Simulation summary

Compound & Space group & Case & Functional & HSE06 minimum direct VB1–VB2 splitting near the VBM [eV] \\
\hline
BaAs$_2$P & C2/m & carriers: holes & hybrid DFT (HSE06) & 1.45 \\